DFT results

Compound & Space group & Case & Functional & Remark & Result \\
\hline
orthorhombic UO2Cl2 & Pnma & temperature: 300 K & r²SCAN & - & median speed (heat carriers along the worst direction) 1.3 km/s; median lifetime (heat carriers along the worst direction) 7.9 ps \\
triclinic cesium indium plutonium chloride (CsIn2PuCl6) & P1 & - & r2SCAN+rVV10 & - & energy above hull 76 meV/atom; cohesive energy 3.60 eV/atom; density 4.21 g/cm³; formation energy with spin-orbit coupling -1.820 eV/atom \\
monoclinic intermetallic Ca4Au5Zn3 & Pm & - & r²SCAN & - & energy of formation -0.7 eV per atom \\
tetragonal intermetallic PtAuGa4 & P4/mmm & - & r²SCAN & - & absorption of a small sphere in water (400 to 700 nm) 19 μm²/μm³; absorption of a small sphere in water (700 to 1350 nm) 2.7 μm²/μm³ \\
orthorhombic rubidium silver uranium selenide (RbAgUSe3) & Cmcm & - & r2SCAN+rVV10 & - & field gradient Vzz (Rb) 1.53 ×10²¹ V/m²; field gradient's asymmetry (Rb) 0.01; quadrupole coupling size (Rb) 4.95 MHz; highest NQR line (Rb) 2.47 MHz; field gradient Vzz (Ag) -3.35 ×10²¹ V/m²; field gradient's asymmetry (Ag) 0.19 \\
orthorhombic cesium indium antimonide (Cs3InSb2) & Ibam & temperature: 300 & Boltzmann equation in PET-MAD, on a structure that the potential relaxed and DFT didn't & - & mean lattice thermal conductivity at 300 K by the Boltzmann equation in a learned potential 0.39 W/(m K); lattice thermal conductivity in its best direction at 300 K by the Boltzmann equation in a learned potential 0.53 W/(m K); lattice thermal conductivity in its worst direction at 300 K by the Boltzmann equation in a learned potential 0.27 W/(m K); ratio of the best direction's lattice thermal conductivity to the worst's at 300 K by the Boltzmann equation in a learned potential 1.99; mean lattice thermal conductivity with one isotope of each element at 300 K by the Boltzmann equation in a learned potential 0.39 W/(m K); mean width of the phonons, as a share of their frequency, at 300 K by the Boltzmann equation in a learned potential 3.80 % \\
TlCuInF6 & Imma & - & r2SCAN+U & - & electrons per atom (filled shells, Tl 6s) 1.9; band centre from the valence band top (filled shells, Tl 6s) -2.37 eV; electrons per atom (filled shells, Tl 6p) 0.3; band centre from the valence band top (filled shells, Tl 6p) -2.82 eV; electrons per atom (filled shells, Cu 3d) 9.1; band centre from the valence band top (filled shells, Cu 3d) -2.91 eV \\
tetragonal ordered SnS0.375Se0.5Te0.125 & P4/mmm & - & HSE & doubtful: it includes the strain energy of another functional's geometry & energy of formation -0.3 eV per atom \\
monoclinic sodium manganese phosphide (Na3Mn2P3) & P21/m & - & r²SCAN & - & energy of formation -0.5 eV per atom \\
tetragonal CuInSiS4 & I-4 & (001) in-plane biaxial strain of +1% & r2SCAN+D4 & - & lowest optical phonon at the zone centre (negative if imaginary) 84.85 cm⁻¹; mean electronic relative permittivity 6.248; long-wavelength refractive index (mean over directions) 2.499 \\
hexagonal sodium tin nitride (NaSnN) & P63mc & temperature: 600 K & r2SCAN+rVV10 & - & median speed (heat carriers along the best direction) 2.3 km/s; median lifetime (heat carriers along the best direction) 5.9 ps \\
weberite Ca2Sb2O7(011) slab & - & - & r2SCAN+rVV10 & may be polar & surface energy 1.9 J/m² \\
monoclinic Ti3CO3(10-1) slab & P21/m & O termination above O and 3 Ti & r²SCAN & - & tensile surface stress averaged over directions -0.6 N/m \\
orthorhombic sodium silver ruthenium fluoride (Na2AgRuF8) & Cmmm & - & r²SCAN & - & electron mass (along c) 0.51 m_e; electron mass (along a) 32 m_e \\
hexagonal Al & P6/mmm & - & HSE & - & lowest optical phonon at the zone centre (negative if imaginary) -76.66 cm⁻¹ \\
rhombohedral niobium tungsten selenide (Nb4WSe10) & R3m & - & rVV10 & - & energy of formation -0.7 eV per atom \\